DFT results

Compound  Symmetry  Theory  Result
ilmenite LiNbO3  -  SevenNet-l3i5 (machine-learned potential)  cell volume V (hexagonal axes, Z = 6) 350.5 Å³; volume per atom 11.68 Å³
BVC2  P63mc  RPBE  unit cell volume 73.47 Å³; number of atoms in the cell 8; volume per atom 9.184 Å³
Rb2CeCl6  P-3m1  r2SCAN+rVV10  unit cell volume (9 atoms) 266.9 Å³; volume per atom 29.66 Å³
NBrCl4  R3m  r2SCAN+D4  conventional cell volume (hexagonal axes) 467.8 Å³; number of formula units Z 3
Nb3B4  Immm  PBEsol  unit cell volume (Z = 2) 143.5 Å³; volume per atom 10.25 Å³
Li3Pd2H2F  I4/mmm  r2SCAN  volume of the unit cell 155.4 Å³; number of atoms in the cell 16
orthorhombic Ba2SiO4  Pnma  r2SCAN  conventional cell volume (Z = 4) 448.0 Å³
La2NiCu5  Cmcm  r2SCAN  unit cell volume (32 atoms) 569.9 Å³; volume per atom 17.81 Å³